Simulation summary

compound, symmetry, functional, result
KAgSn, Pnma, r2SCAN+rVV10, volume of the conventional unit cell (Z = 4) 322.4 Å³
1T-hafnium(IV) sulfide, "P-3m1, no. 164", r2SCAN+rVV10, volume of the conventional unit cell 67.10 Å³; number of formula units Z 1
anatase-type zirconium(IV) oxide, -, DFT (PBEsol), volume of the conventional unit cell 170.7 Å³; number of formula units Z 4
ReSnO4Cl, "Pmn2_1, no. 31", r2SCAN+rVV10, volume of the conventional unit cell (14 atoms) 240.9 Å³
ZrLiCsF6, "P312, no. 149", WC, volume of the conventional unit cell (9 atoms) 168.9 Å³
rock-salt cadmium monosulfide, "Fm-3m, no. 225", PBE+D3(BJ), volume of the conventional unit cell 158.7 Å³; number of atoms in the cell 8
SnGa6Pd8Ge, "R3, no. 146", DFT (PBEsol), volume of the conventional unit cell (hexagonal axes) 723.1 Å³; number of atoms in the cell 48
strontium dichloride (SrCl2), "Pnnm, no. 58", r2SCAN+D3(BJ)-ATM, volume of the conventional unit cell 192.1 Å³; number of atoms in the cell 6
Zn13Rh, "C2/m, no. 12", DFT (PBEsol), volume of the conventional unit cell (28 atoms) 393.9 Å³; volume per atom 14.07 Å³
EuMg2AgSi, I4mm, optPBE-vdW, volume of the conventional unit cell (Z = 2) 228.5 Å³
luzonite-type Ga3InP4, -, r2SCAN meta-GGA, volume of the conventional unit cell 172.5 Å³; number of atoms in the cell 8; volume per atom 21.56 Å³
spinel-type AlFe2O4, -, CHGNet 0.3.0 (machine-learned potential), volume of the conventional unit cell (56 atoms) 587.0 Å³; volume per atom 10.48 Å³